Within r2SCAN with the coupling to phonons, IrPtRa6 (R3, no. 146) is found to have a Sommerfeld coefficient γ in r2SCAN of 15.90 mJ/(mol K²). SSe4Y5 (R-3m, no. 166) was studied in r2SCAN with the coupling to phonons, where its Sommerfeld coefficient γ in r2SCAN equals 22.10 mJ/(mol K²).